DFT results

We ran r2SCAN+SOC on In2O7Sn2 in Fd-3m (remark: The undoped crystal's own electrons and holes change the coefficient by 10 μV/K or more up to 10¹⁸ per cm³ at 900 K, and the second set's often at heavier doping and lower temperature too. Those values hang on the gap, and on giving electrons and holes the same relaxation time. r2SCAN usually makes a gap too narrow. HSE06 gives these bands a gap of 1.96 eV) and found that its intrinsic Seebeck coefficient at 600 K with DOS scattering is -872 uV/K and its intrinsic Seebeck coefficient at 900 K with DOS scattering is -565 uV/K.
When Mo13V2 in P-1 is calculated with DFT-r2SCAN, the computed E_gap is 0.0 eV.
When a (043)-oriented Ge6Mg5Pr4 surface in Cmc2_1 is calculated with DFT-r2SCAN, the surface energy σ is 1.1 J/m2.
We ran DFT-HSE06 on Hg2K2O4 in Cmmm and found that its computed minimum direct energy gap is 1.44 eV.
When the complex formed by an Y dopant on a Hf site and a N dopant on an O site in monoclinic hafnia is calculated with DFT-HSE06 (remark: shallow levels aren't counted), the lower limit of the stable charge-state range is -2 e.
We ran DFT-r2SCAN on AuRhV2 in P4/mmm and found that its plasma frequency ωp is 4.43 eV, its vF,rms is 3.59 ×10⁵ m/s, its product of electrical resistivity ρ and carrier mean free path λ is 10.1 ×10⁻¹⁶ Ω m², its lowest Drude plasma frequency is 4.13 eV, its max. plasma freq. is 4.97 eV and its best-axis ρλ is 9.29 ×10⁻¹⁶ Ω m².
We ran DFT-r2SCAN on Al3Ni12Sn in P4/mmm and found that its enthalpy of formation is -0.3 eV atom⁻¹.
We ran r2SCAN+rVV10 on Sr3P2 (strontium phosphide) in Ia-3 (T = 300 K) and found that its median speed of heat-carrying phonons is 2.0 km/s.
When n-type carriers in ordered MgTe0.25Se0.75 in R3m is calculated with HSE06+SOC, the maximum PF/τ at 300 K is 1.9 ×10¹⁰ W/(m K² s), the maximum PF/τ at 600 K is 5.1 ×10¹⁰ W/(m K² s) and the maximum PF/τ at 900 K is 10 ×10¹⁰ W/(m K² s).
When LaNiIO6 in P312 is calculated with DFT-r2SCAN, the hull distance is 0.0 meV per atom, the E_coh is 4.59 eV atom⁻¹, the density ρ is 5.77 g/cm^3 and the energy of formation including the spin-orbit interaction is -1.593 eV atom⁻¹.
We ran r2SCAN+U on LaNi2O8Sr3 in Amm2 and found that its ⟨q_Bader⟩(Sr) is 1.59 e, its ⟨q_Bader⟩(La) is 2.11 e, its ⟨q_Bader⟩(Ni) is 1.47 e and its ⟨q_Bader⟩(O) is -1.23 e.
We ran HSE06+D3(BJ) on Hf2SSe5Sn in P3m1 (uniaxially strained by +1.6% along [11-20]) and found that its volume per atom is 24 A^3/atom.
We ran HISS+SOC on a (100)-oriented As2BaMgSr surface in Cmc2_1 (film 9.0 angstroms in thickness) and found that its computed E_gap is 1.2 eV.
Experiment gives bulk Bi2O6Sr (P-31m) an optical gap of 2.0 eV (diffuse reflectance). When a (10-11)-oriented Bi2O6Sr surface in P6_3/mcm (film 6.6 angstroms in thickness) is calculated with HISS, the computed E_gap is 3.3 eV.
We ran PET-MAD-S 1.6 (machine-learned potential) on C2GaTi3 MAX phase and found that its volume per atom is 13 A^3/atom.
When AgO7Se2Ta in Cmcm is calculated with r2SCAN+rVV10, the exfoliation energy normalised by in-plane area is 37.2 meV Å⁻², the exfoliation energy is 95 meV per atom, the ionization potential of the 2D sheet is 5.10 eV and the monolayer electron affinity is 2.42 eV.